SrBi$_2$Te$_4$ (R$\bar{3}$m) was studied in G0W0 from r²SCAN, where its calculated band gap by G0W0 equals 1.22 eV.